{"formula": "Cd3BeSeTe3", "sg": "R3m", "xc": "DFT (PBEsol)", "lowest optical phonon at the zone centre (negative if imaginary) [cm⁻¹]": 23.13}
{"formula": "TaRhPt", "sg": "P6_3/mmc", "xc": "DFT (r2SCAN)", "lowest optical phonon at the zone centre (negative if imaginary) [cm⁻¹]": 60.94}
{"formula": "lead telluride (PbTe)", "sg": "P6_3/mmc", "xc": "WC", "lowest optical phonon at the zone centre (negative if imaginary) [cm⁻¹]": 23.51}
{"formula": "HgTlAs3O6", "sg": "R3", "xc": "HSE03", "lowest optical phonon at the zone centre (negative if imaginary) [cm⁻¹]": 40.87}
{"formula": "Mg2ZnCdSe4", "sg": "I-4", "xc": "vdW-DF-C09", "lowest optical phonon at the zone centre (negative if imaginary) [cm⁻¹]": 51.09}
{"formula": "NaSnCl3", "sg": "Cmc21", "xc": "r²SCAN+rVV10", "lowest optical phonon at the zone centre (negative if imaginary) [cm⁻¹]": 20.85}
{"formula": "K2NiF4-type rubidium tetrafluorozincate", "xc": "AM05", "lowest optical phonon at the zone centre (negative if imaginary) [cm⁻¹]": 74.27}
{"formula": "Zr8Co2NiPd", "sg": "P422", "xc": "DFT (PBEsol)", "lowest optical phonon at the zone centre (negative if imaginary) [cm⁻¹]": 77.91}
{"formula": "RbLuRuH6", "sg": "F-43m", "xc": "DFT (PBEsol)", "lowest optical phonon at the zone centre (negative if imaginary) [cm⁻¹]": 26.56, "mean electronic relative permittivity": 5.538, "long-wavelength refractive index (mean over directions)": 2.353, "birefringence (extraordinary less ordinary index)": 0.000}
{"formula": "MgCd2SeSTe", "sg": "Cm", "case": "ε_biax = +3% in the (001) plane", "xc": "DFT (PBEsol)", "lowest optical phonon at the zone centre (negative if imaginary) [cm⁻¹]": 47.97}
{"formula": "Ca4Ni4Ga", "sg": "C2/m", "xc": "DFT (PBEsol)", "lowest optical phonon at the zone centre (negative if imaginary) [cm⁻¹]": 87.85}
{"formula": "HfZrTiSe6", "sg": "P312", "case": "external pressure of 1.5 GPa", "xc": "rVV10", "lowest optical phonon at the zone centre (negative if imaginary) [cm⁻¹]": 60.37}